DFT results

Calculations on cubic LiAg3ZrSe4 (P-43m) with r²SCAN yield a reciprocal of the direction-averaged inverse hole effective mass of 0.627 m₀.